Simulation summary

According to derived from HSE06, and from the study of doping limits (r2SCAN+rVV10, against HSE06's band edges), Mg2CdSeS2 (space group Cmc21) has a Fermi energy range ΔEF between the two doping limits of 3.39 eV.
At the derived from HSE06, and from the study of doping limits (r2SCAN+rVV10, against HSE06's band edges) level, As2Te2S (space group P21/c) shows a Fermi energy range ΔEF between the two doping limits of 1.31 eV.
According to derived from HSE06, and from the study of doping limits (r2SCAN, against HSE06's band edges), Sc2GeTe4 (space group C2/m) has a Fermi energy range ΔEF between the two doping limits of -0.30 eV.
At the derived from HSE06, and from the study of doping limits (r2SCAN, against HSE06's band edges) level, In2Ga4O9 (space group P-3c1) shows a Fermi energy range ΔEF between the two doping limits of 3.26 eV.